First-principles data

According to r2SCAN+rVV10, the (100) surface of CdZn3Te4 (P-43m) (ending in half a plane of Zn over 2 Te, from the bulk band edges) has a surface ionization energy of 5.24 eV.
At the r2SCAN level, ZrTaAl6 (No. 123) shows a states at Fermi level with spin-orbit coupling of 0.20 per eV per atom and a cohesive energy with spin-orbit coupling of 4.76 eV/atom.
According to r2SCAN, Ti2Ru3Ge (P-3m1) has a bulk modulus of 242 GPa.
At the r2SCAN with HSE06 band edges level, an oxygen monovacancy in LaY3O6 (No. 5) (site 4c at 0.11 0.4 0.7) (remark: further charges may be stable) shows a unpaired electrons (charge +2) of 0.00, a unpaired electrons (charge +1) of 1 and a unpaired electrons (charge 0) of 0.00.
According to r2SCAN, Ti3Ni5 (No. 72) has a states at the Fermi level of 0.59 per eV per atom.
At the r2SCAN with spin–orbit coupling level, ZrTiTa2 (No. 216) shows a spin magnetisation of 0.23 T.
According to r2SCAN, AlB2-type scandium diboride has a resistivity from phonons at 300 K (in the basal plane) of 8.388 μΩ cm, a resistivity from phonons at 300 K (along c) of 9.262 μΩ cm, an electron-phonon coupling constant λ of 0.317 and an electrons' mean free path at 300 K of 13.54 nm. As measured, it has a resistivity of 55 μΩ cm and a resistivity of 55 μΩ cm (293 K, approximate, read from a figure).
According to r2SCAN, Ni3Pt2 (R-3m) has a log moment slope with log volume of 0.81 and a hydrostatic bulk modulus of 220 GPa.